GLLB-SC gives Hf3TiO8 (I-42m) a calculated E_gap of 5.85 eV.

r²SCAN+rVV10 gives Ba2PtSbN (P4/mmm) a Sb 5p electron count per atom (filled states) of 4.4, a mean energy of the filled antimony 5p states measured from the Fermi level of -1.48 eV, a N 2p electron count per atom (filled states) of 4.3 and a mean energy of the filled nitrogen 2p states measured from the Fermi level of -4.51 eV.

DFT-r2SCAN predicts that Ca2SnN2 (C2/m) (using the Ca2FeN2 cell parameters) has a calculated E_gap of 0.00 eV.

r²SCAN+rVV10 gives CoAl(110) (Pm-3m) grown on TaN(10-10) (P-6m2) a work of separation per unit area of 2.49 J/m², a shortest nearest-neighbour distance across the interface of 1.92 Å and a contact potential Vc of -0.497 eV.

DFT-PBEsol gives Cs2KRbAu2P2 (Pm) (at 4 GPa) a V/N of 27.2 Å3/atom.

DFT-r2SCAN gives CaY5Zn6 (Cmmm) an average QTAIM atomic volume of Ca of 14.5 Å^3, an average QTAIM atomic volume of Y of 17.8 Å^3 and an average QTAIM atomic volume of Zn of 28.4 Å^3.

DFT-r2SCAN predicts that SrMgRh (Pnma) has a ratio of absorption cross-section to particle volume for a small sphere suspended in water at wavelengths of 400 to 700 nm of 21 μm²/μm³ and a ratio of absorption cross-section to particle volume for a small sphere suspended in water at wavelengths of 700 to 1350 nm of 6.1 μm²/μm³.

r²SCAN+rVV10 predicts that BiAs3O6 (P21212) has a V/N of 15.8 Å3/atom.

DFT-PBEsol gives CsB3S5 (P1) (-3% uniaxial strain parallel to [100]) a V/N of 22.8 Å3/atom.

DFT-r2SCAN predicts that Ca5Pt2Sn5 (C2/m) has an average QTAIM atomic volume of Ca of 14.8 Å^3, an average QTAIM atomic volume of Pt of 30.4 Å^3 and an average QTAIM atomic volume of Sn of 34.8 Å^3.

r²SCAN+SOC gives BiO2 (dibismuth tetroxide) (C2/c) a thermopower S (undoped, best-conducting direction, 900 K) of -612 uV/K, a thermopower S at 900 K (undoped, direction of second-highest electrical conductivity) of -727 uV/K and a Seebeck coefficient α without doping (third most conductive axis, T = 900 K) of -625 uV/K.

DFT-HSE06 gives C10H6Te2 (P-1) a calculated direct band gap of 2.72 eV, a calculated Eg^SOC of 2.61 eV and a calculated smallest direct gap including spin–orbit coupling (SOC) of 2.72 eV.